crystal, symmetry, system, method, unpaired electrons (charge +3), unpaired electrons (charge +2), unpaired electrons (charge +1), unpaired electrons (charge 0)
Sr₅Ge₂N₆, "C2/c, no. 15", "v_N, site (0.22, 0.07, 0.44), multiplicity 8, Wyckoff letter f", r2SCAN with HSE06 band edges, 0.00, 1, 0.00, 1